DFT results

FeV2O6 in C2/c was studied in derived from displacements and Berry phases for the dielectric response (r²SCAN+U), where its lowest polar vibration equals 82 cm⁻¹.